1. Fe3 H9 O15 S2 (P1): r2SCAN+U unit cell volume (Z = 1) 265.4 Å³
2. Mg3 Se4 Zn1 (Pmn2$_1$): r2SCAN+rVV10 unit cell volume 402.2 Å³, number of formula units Z 2, volume per atom 25.14 Å³
3. Al2 Hf3 N5 (P6$_3$/mmc): DFT-r2SCAN conventional cell volume (Z = 2) 234.0 Å³
4. Mn2Au3Al (P4mm): PET-OMat-S (machine-learned potential) unit cell volume (Z = 1) 98.95 Å³
5. O28 P5 V3 Zr4 (P$\bar{1}$): DFT-r2SCAN unit-cell volume (80 atoms) 1212 Å³
6. Cr1 O3 Rh1 (R3c): r2SCAN+U cell volume (hexagonal axes, Z = 6) 304.8 Å³, volume per atom 10.16 Å³
7. Hf1 Mo2 N4 Nb1 (Pmm2): DFT-r2SCAN volume of the unit cell 84.29 Å³, number of formula units Z 1
8. Ba1 Br1 Ca1 Sb1 (R$\bar{3}$m): DFT-PBEsol unit-cell volume (hexagonal axes, Z = 6) 890.8 Å³
9. Fe3 O16 P4 V1 (Pm): r2SCAN+U unit cell volume (24 atoms) 277.0 Å³, volume per atom 11.54 Å³
10. Al2Li2S3Se (C2): PET-MAD-S 1.6 (machine-learned potential) unit cell volume 330.6 Å³, number of atoms in the cell 16, volume per atom 20.66 Å³
11. C6 Mo1 Si5 (P3m1): DFT-PBEsol cell volume (12 atoms) 128.6 Å³, volume per atom 10.71 Å³
12. MgGa2SnO6 (Pna21): DFT-r2SCAN cell volume 444.0 Å³, number of atoms in the cell 40
13. Hf1 N1 (P6$_3$/mmc): r2SCAN-L volume of the conventional unit cell 46.37 Å³, number of formula units Z 2, volume per atom 11.59 Å³
14. La2 O4 Zn1 (I4/mmm): DFT-r2SCAN volume of the conventional unit cell 205.0 Å³, number of atoms in the cell 14, volume per atom 14.64 Å³
15. Al4 Sc1 Ti2 (I4/mmm): TM cell volume V 241.0 Å³, number of atoms in the cell 14, volume per atom 17.22 Å³
16. Ba2 Bi1 S8 Sb3 (Cm): MACE-MPA-0+D3(BJ) (machine-learned potential) unit cell volume (28 atoms) 768.7 Å³
17. YSc2F9 (Cmmm): DFT-PBEsol volume of the conventional unit cell 422.8 Å³, number of atoms in the cell 24
18. Nb1 Os1 Rh2 (C2/m): optPBE-vdW volume of the unit cell 119.8 Å³, number of formula units Z 2, volume per atom 14.98 Å³
19. H3 Li1 N4 W2 (R3m): vdW-DF3-opt2 unit-cell volume (hexagonal axes) 249.9 Å³, number of formula units Z 3
20. Pb2TeSe (Cm): PET-OMAD-S (machine-learned potential) cell volume V (24 atoms) 752.3 Å³
21. Ge4 Ni1 Os1 Y2 (Amm2): HISS volume of the conventional unit cell 292.3 Å³, number of formula units Z 2
22. rhombohedral Sb: rev-vdW-DF2 conventional cell volume (hexagonal axes, 6 atoms) 187.8 Å³
23. Cd1 Ge1 K2 Se4 (I$\bar{4}$2m): DFT-HSE06 volume of the conventional unit cell (Z = 2) 453.4 Å³
24. Mo1 Nb2 Ru1 (Fm$\bar{3}$m): DFT-PBEsol unit-cell volume (Z = 4) 253.3 Å³
25. As1 Mn1 Pd4 Pt1 (P4/mmm): DFT-r2SCAN conventional cell volume (7 atoms) 109.2 Å³
26. GdScF6 (Fm-3m): DFT-r2SCAN cell volume V (32 atoms) 609.3 Å³
27. Ga1 Sb1 Ti1 (P4/nmm): DFT (LDA) conventional cell volume (Z = 2) 109.2 Å³
28. hexagonal Y$_2$O$_3$ (P$\bar{3}$m1): DFT-HSE06 unit cell volume 67.25 Å³, number of atoms in the cell 5
29. Mg2 Na3 O6 Ru1 (C2/m): DFT-r2SCAN unit cell volume (24 atoms) 255.1 Å³, volume per atom 10.63 Å³
30. Li2 S4 Si1 Zn1 (I$\bar{4}$2m): DFT-HSE06 unit-cell volume (16 atoms) 306.3 Å³
31. Mo6 Ta2 W1 (C2/m): DFT-PBEsol cell volume (Z = 2) 284.5 Å³
32. Al1 In3 O6 (R3): SevenNet-0 (machine-learned potential) cell volume (hexagonal axes) 360.4 Å³, number of formula units Z 3